Computed values

compound, symmetry, functional, result
SrN, C2/m, r2SCAN, mean phonon frequency (Sr) 132 cm-1; mean phonon frequency (N) 385 cm-1
Al4As2O9, Pbam, r2SCAN, mean phonon frequency (Al) 450 cm-1; mean phonon frequency (As) 243 cm-1; mean phonon frequency (O) 501 cm-1
SnV4S8, F-43m, r2SCAN, mean phonon frequency (Sn) 149 cm-1; mean phonon frequency (V) 220 cm-1; mean phonon frequency (S) 261 cm-1
BaNi3V2O8(OH)2, R-3m, r²SCAN+U, mean phonon frequency (Ba) 65 cm-1; mean phonon frequency (Ni) 224 cm-1; mean phonon frequency (V) 414 cm-1; mean phonon frequency (O) 440 cm-1; mean phonon frequency (H) 1665 cm-1
Cs2MgFe(CN)6, Fm-3m, r2SCAN, mean phonon frequency (Cs) 39 cm-1; mean phonon frequency (Mg) 313 cm-1; mean phonon frequency (Fe) 362 cm-1; mean phonon frequency (C) 742 cm-1; mean phonon frequency (N) 545 cm-1
chalcopyrite CuBS2, -, r2SCAN, mean phonon frequency (Cu) 139 cm-1; mean phonon frequency (B) 561 cm-1; mean phonon frequency (S) 330 cm-1
CrTa2F12, P-1, r²SCAN+U+rVV10, mean phonon frequency (Cr) 239 cm-1; mean phonon frequency (Ta) 175 cm-1; mean phonon frequency (F) 319 cm-1
Fe4TeSe3, Amm2, r²SCAN+rVV10, mean phonon frequency (Fe) 189 cm-1; mean phonon frequency (Te) 115 cm-1; mean phonon frequency (Se) 150 cm-1
Na2BaMg(PO4)2, P-3, r2SCAN, mean phonon frequency (Na) 176 cm-1; mean phonon frequency (Ba) 102 cm-1; mean phonon frequency (Mg) 324 cm-1; mean phonon frequency (P) 648 cm-1; mean phonon frequency (O) 489 cm-1
Sc3GaO, Cmcm, r2SCAN, mean phonon frequency (Sc) 218 cm-1; mean phonon frequency (Ga) 147 cm-1; mean phonon frequency (O) 360 cm-1
Sc2Te3, Fddd, r²SCAN+rVV10, mean phonon frequency 134 cm-1; Debye temperature of the mean phonon frequency 256 K; widest phonon gap 15 cm-1; zero point energy 24.9 meV/atom; isochoric specific heat at 298 K 0.253 J/(g K)
Ba2AuN, R-3m, r²SCAN+rVV10, mean phonon frequency (Ba) 90 cm-1; mean phonon frequency (Au) 44 cm-1; mean phonon frequency (N) 244 cm-1
WAl5, P6_322, r2SCAN, mean phonon frequency (W) 141 cm-1; mean phonon frequency (Al) 282 cm-1
Be3Mn4Ge3O12S, P-43n, r²SCAN+U, mean phonon frequency (Be) 660 cm-1; mean phonon frequency (Mn) 192 cm-1; mean phonon frequency (Ge) 304 cm-1; mean phonon frequency (O) 490 cm-1; mean phonon frequency (S) 240 cm-1
Fe5B2, Cmmm, r2SCAN, mean phonon frequency (Fe) 241 cm-1; mean phonon frequency (B) 597 cm-1
CaMg5Se6, C2/m, r2SCAN, mean phonon frequency (Ca) 192 cm-1; mean phonon frequency (Mg) 193 cm-1; mean phonon frequency (Se) 132 cm-1